[DFT (r2SCAN)] Cu5Sr4 in No. 10, spin-unpolarized: calculated band gap = 0.0 eV
[DFT (r2SCAN)] Mn2Ni4AlSi in P4/mmm: maximum local moment m_max = 3.62 μ_B, magnetization = 1.16 T, modulus of the electron spin polarization P(EF) = 1 %, energy change from FM to the most stable non-FM ordering = 57.1 meV per magnetic atom
[DFT (PBEsol)] TlCu2Se2 in I4/mmm: logarithmically averaged phonon energy ħω_log = 9.3 meV, λ × mean-squared phonon energy = 52 meV²
[DFT (r2SCAN)] HgCsS in No. 139: ΔEf = -0.8 eV atom⁻¹